DFT results

According to HSE06 hybrid DFT, orthorhombic PbSnO$_4$ (space group Cmmm) has a net magnetisation of 0.00 μB per formula unit.
According to r2SCAN meta-GGA, hexagonal Gd$_5$Pb$_3$ (space group P6$_3$/mcm) has a net moment per formula unit of 38.07 μB.
According to r2SCAN meta-GGA, monoclinic CaLa$_2$IrO$_6$ (space group P2$_1$/m) (remark: the magnetic order is undecided) has a total magnetic moment of 0.00 μB per formula unit.
According to r2SCAN meta-GGA, orthorhombic K$_2$ZnS$_2$ (space group Ibam) has a magnetic moment per formula unit of 0.00 μB.
According to r2SCAN meta-GGA, tetragonal Ag$_4$HfTe$_4$ (space group I$\bar{4}$2m) has a net magnetic moment of 0.00 μB per formula unit.
According to r2SCAN meta-GGA, tetragonal Ta$_5$W$_4$Cr (space group P4/mmm) has a net magnetic moment of 0.79 μB per formula unit.
At the r2SCAN meta-GGA level, BaMgF4 (space group Cmcm) shows a magnetic moment per formula unit of 0.00 μB.
According to DFT (PBEsol), La2RuAlO6 (space group P4/mmm) has a net moment of 0.30 μB/formula unit.